Computed values

According to HSE06+D3, BiAlSe3 [P2_1/c] has a unit cell volume of 523.0 Å³ and a number of formula units Z of 4. At the DFT (PBEsol) level, Ta4CoRu7Al4 [P-43m] shows a unit cell volume (16 atoms) of 227.0 Å³ and a volume per atom of 14.18 Å³. According to r2SCAN-L, CdSiCl6 [R-3] has a unit cell volume (hexagonal axes) of 527.3 Å³ and a number of formula units Z of 3. At the LAK level, WC-type ZrTe shows a unit cell volume (Z = 1) of 50.31 Å³. At the DFT (r2SCAN) level, Pt12AgZn3 [P4/mmm] shows a unit cell volume (Z = 1) of 239.8 Å³. According to DFT (PBEsol), RuNiSi [F-43m] has a unit cell volume of 162.1 Å³ and a number of formula units Z of 4. According to DFT (r2SCAN), Nb2CN [P3m1] has a unit cell volume of 55.50 Å³, a number of formula units Z of 1 and a volume per atom of 13.88 Å³. According to optB88-vdW, NbSnPtS6 [R3] has a unit cell volume (hexagonal axes) of 589.1 Å³, a number of formula units Z of 3 and a volume per atom of 21.82 Å³. At the r2SCAN+rVV10 level, BaRuCl6 [C2/c] shows a unit cell volume (32 atoms) of 848.0 Å³. According to DFT (PBEsol), sederholmite (NiSe) has a unit cell volume (4 atoms) of 58.92 Å³. According to DFT (PBEsol), Ti3Ni3Si2Ge [P-6] has a unit cell volume (9 atoms) of 117.0 Å³ and a volume per atom of 13.00 Å³. According to DFT (PBE), Al3B2P2As3 [R3m] has a unit cell volume (hexagonal axes) of 560.0 Å³ and a number of formula units Z of 3. At the DFT (PBEsol) level, Ag2CoNiAl4 [P4mm] shows a unit cell volume (Z = 1) of 109.7 Å³. According to DFT (LDA), AlPS2Se2 [C2] has a unit cell volume (Z = 2) of 272.3 Å³ and a volume per atom of 22.69 Å³. At the DFT (LDA) level, InTaO4 [C2/m] shows a unit cell volume of 335.1 Å³, a number of atoms in the cell of 24 and a volume per atom of 13.96 Å³. At the DFT (r2SCAN) level, Ga2V2S5 [P-3m1] shows a unit cell volume (9 atoms) of 177.1 Å³. According to MACE-MPA-0 (machine-learned potential), TiTa7 [P4/mmm] has a unit cell volume of 144.7 Å³ and a number of atoms in the cell of 8. At the DFT (r2SCAN) level, PbPdNpO6 [P-31c] shows a unit cell volume (Z = 2) of 269.1 Å³. According to DFT (PBEsol), Ca6Mg2O [Fm-3m] has a unit cell volume of 1040 Å³ and a number of atoms in the cell of 36. According to DFT (r2SCAN), MgIrRuMnC [Pmmm] (remark: not the ground state) has a unit cell volume (Z = 1) of 65.87 Å³. According to hybrid DFT (HSE06), Ni2Cu3 [Immm] (remark: doubtful) has a unit cell volume (10 atoms) of 118.1 Å³. At the DFT (r2SCAN) level, Zr2Bi2N [P-3m1] shows a unit cell volume (5 atoms) of 112.6 Å³. At the DFT (r2SCAN) level, antifluorite Mg2Ge shows a unit cell volume (12 atoms) of 258.0 Å³ and a volume per atom of 21.50 Å³. At the r2SCAN+rVV10 level, CsRhF4 [P4/mbm] shows a unit cell volume (12 atoms) of 193.3 Å³ and a volume per atom of 16.11 Å³. At the PBEsol+SOC level, MgLa3N [Pm-3m] shows a unit cell volume (Z = 1) of 132.4 Å³. According to r2SCAN+rVV10, Cu3As2 [Ibam] has a unit cell volume (Z = 4) of 296.0 Å³. According to DFT (PBE), LiYS2 [R-3m] has a unit cell volume (hexagonal axes) of 245.5 Å³ and a number of formula units Z of 3. At the DFT (PBEsol) level, TmH3 [P6_3/mmc] shows a unit cell volume (8 atoms) of 70.38 Å³ and a volume per atom of 8.797 Å³. According to DFT (PBEsol), LiInO2 [P6_3/mmc] has a unit cell volume of 108.0 Å³ and a number of formula units Z of 2. At the PET-OMat-S (machine-learned potential) level, WNbIr2Co4 [Amm2] shows a unit cell volume (16 atoms) of 208.3 Å³. According to DFT (r2SCAN), MoGe2O6 [C2/c] has a unit cell volume (Z = 4) of 478.4 Å³ and a volume per atom of 13.29 Å³. At the DFT (r2SCAN) level, α-Pt2Si shows a unit cell volume of 92.64 Å³, a number of formula units Z of 2 and a volume per atom of 15.44 Å³.